Simulation summary

compound, space group, theory, result
CoCuAl, "I4mm, No. 107", PBEsol, volume of the unit cell (6 atoms) 69.10 Å³
HfV2Ga4, "I4/mmm, No. 139", r2SCAN, volume of the unit cell 214.6 Å³; number of atoms in the cell 14
Mo2BC, "Cmcm, No. 63", PBE, volume of the unit cell (Z = 4) 166.7 Å³
Ni2ZnSn4, R-3m, PBEsol, "volume of the unit cell (hexagonal axes, 21 atoms) 402.1 Å³"
NaPbCoH6, "F-43m, No. 216", PBEsol, volume of the unit cell (36 atoms) 365.1 Å³; volume per atom 10.14 Å³
Y4Si5Ge, "C2/m, No. 12", MACE-MPA-0 (machine-learned potential), volume of the unit cell 407.9 Å³; number of formula units Z 2
Na2Mg(CO3)2, "R-3, No. 148", rVV10, volume of the unit cell (hexagonal axes) 348.8 Å³; number of formula units Z 3
HfZr2NbS8, "C222, No. 21", MACE-MPA-0 (machine-learned potential), volume of the unit cell (Z = 2) 549.0 Å³
La2Ag2O5, "C2/m, No. 12", r2SCAN+D4, volume of the unit cell (Z = 2) 270.5 Å³
Ni2CoTe2, "Ibam, No. 72", r2SCAN, volume of the unit cell (20 atoms) 323.8 Å³
Cu2CdSiTe2Se2, "Fmm2, No. 42", r2SCAN+rVV10, volume of the unit cell 792.6 Å³; number of atoms in the cell 32
CaZnSi, "Imma, No. 74", r2SCAN, volume of the unit cell (Z = 4) 222.5 Å³
PaBiSb, "P4/nmm, No. 129", r2SCAN+rVV10, volume of the unit cell (6 atoms) 168.9 Å³
SrNiO3, "P6_3mc, No. 186", PBEsol, volume of the unit cell (Z = 2) 118.4 Å³
ZrTaSn, "P4/nmm, No. 129", PET-MAD-S 1.6 (machine-learned potential), volume of the unit cell 127.4 Å³; number of formula units Z 2
LuNbO4, "P-4m2, No. 115", PBE, volume of the unit cell 69.15 Å³; number of atoms in the cell 6